Crystal & Space group & Method & Result \\
\hline
thorium monosilicide & No. 194 & GGA-PBEsol & unit cell volume 130.2 Å³; number of formula units Z 2; volume per atom 32.55 Å³ \\
GePZr3 & No. 63 & GGA-PBEsol & volume of the unit cell (Z = 4) 388.1 Å³ \\
Ta4N5 & I4/m & r²SCAN & volume of the conventional unit cell 200.9 Å³; number of formula units Z 2 \\
Ca3Sc3Si2TaO14 & P321 & GGA-PBEsol & unit cell volume (23 atoms) 297.0 Å³; volume per atom 12.91 Å³ \\
BiKO6Tc2 & No. 146 & HSE06+D3 & cell volume (hexagonal axes, Z = 3) 364.5 Å³ \\
C2N2NbTa3 & No. 25 & r²SCAN & cell volume V 89.06 Å³; number of formula units Z 1 \\
K2CuSb & Cmcm & PBE+U & cell volume 539.1 Å³; number of formula units Z 4 \\
HfPtZn2 & Fm-3m & DFT-LDA & volume of the conventional unit cell (Z = 4) 232.5 Å³; volume per atom 14.53 Å³ \\
HfO8TiZr2 & No. 82 & MACE-MPA-0 (machine-learned potential) & cell volume (24 atoms) 273.3 Å³ \\
AgBi2Te4 & No. 146 & r2SCAN+rVV10 & cell volume (hexagonal axes) 7279 Å³; number of atoms in the cell 231; volume per atom 31.51 Å³ \\
I2Mg2Se & No. 72 & r²SCAN & unit cell volume (20 atoms) 648.8 Å³; volume per atom 32.44 Å³ \\
Au3In2 & No. 70 & r²SCAN & conventional cell volume (40 atoms) 853.1 Å³; volume per atom 21.33 Å³ \\
C40 tantalum digermanide & - & PET-OMat-S (machine-learned potential) & cell volume 148.2 Å³; number of atoms in the cell 9 \\
LiSiSe2 & P2/m & r²SCAN & cell volume V (8 atoms) 178.5 Å³ \\
Cl2KTl & No. 225 & HSE & conventional cell volume (Z = 4) 458.0 Å³ \\
Ruddlesden-Popper strontium orthostannate & No. 139 & SCAN & unit cell volume (Z = 2) 207.7 Å³; volume per atom 14.84 Å³ \\
Pd4Si & Cmmm & DFT-LDA & conventional cell volume (10 atoms) 145.1 Å³ \\
cubic BaSnO3 & Pm-3m & r2SCAN+rVV10 & cell volume (Z = 1) 69.85 Å³ \\
Co3FePd2 & No. 156 & EAM (force field) & volume of the conventional unit cell 75.46 Å³; number of atoms in the cell 6; volume per atom 12.58 Å³ \\
La3STe2 & No. 12 & r²SCAN & unit-cell volume (12 atoms) 373.8 Å³; volume per atom 31.15 Å³ \\
Hf6N2TiZr & No. 225 & AM05 & unit cell volume 698.8 Å³; number of formula units Z 4 \\
Co3Rh2Ta3 & No. 38 & HISS & volume of the conventional unit cell 218.9 Å³; number of atoms in the cell 16 \\
AlGaP2 & No. 160 & GGA-PBEsol & unit cell volume (hexagonal axes) 243.5 Å³; number of atoms in the cell 12 \\
BC8 germanium & - & PET-OMat-S (machine-learned potential) & conventional cell volume 348.8 Å³; number of atoms in the cell 16 \\